Formula  Symmetry  Functional  Unit cell volume (Z = 4) [Å³]
Na4CdOF4  P42/m  r2SCAN  493.2